Calculated properties

## Ni₂Pt₂Co₃Mn₃ (P4mm)
PBEsol results
unit cell volume: 117.7 Å³
number of formula units Z: 1

## ZnMg₂S₃ (Cc)
r2SCAN results
unit cell volume (24 atoms): 517.2 Å³
volume per atom: 21.55 Å³

## LiYPtPb (F-43m)
MS2 results
unit cell volume: 307.7 Å³
number of atoms in the cell: 16

## IrAl₂ (C2/m)
PBEsol results
unit cell volume (12 atoms): 172.9 Å³
volume per atom: 14.41 Å³

## AgNiO2 (C2/m)
r2SCAN+U results
unit cell volume (24 atoms): 275.0 Å³

## CeCu2Pb2 (I4/mmm)
LDA results
unit cell volume (Z = 2): 214.0 Å³

## PtSiS (Pca21)
r2SCAN results
unit cell volume: 196.0 Å³
number of formula units Z: 4

## Ta₃HfLaO₁₁ (C2)
r2SCAN results
unit cell volume: 851.8 Å³
number of formula units Z: 4

## BiCuLi₂ (Fm3̄m)
PBEsol results
unit cell volume: 262.8 Å³
number of formula units Z: 4
volume per atom: 16.43 Å³

## CuKTe₂ (P4/nmm)
r2SCAN+rVV10 results
unit cell volume: 229.6 Å³
number of atoms in the cell: 8

## NbZnAgO₄ (I4̄)
HSE06 results
unit cell volume: 237.0 Å³
number of atoms in the cell: 14

## In₃CuCa (Pnma)
r2SCAN results
unit cell volume: 459.6 Å³
number of atoms in the cell: 20